Computed values

Calculations on NbMnCo2 [Fm-3m] with phonons alone in PBEsol, with the spins held in order, at 300 K yield a phonon-limited resistivity at 300 K of 15.73 μΩ cm and a phonon-limited mean free path of electrons at 300 K of 13.6 nm.